Simulation summary

Q: What does AM05 give for chalcopyrite manganese germanium diarsenide?
A: The conventional cell volume (16 atoms) is 361.0 Å³.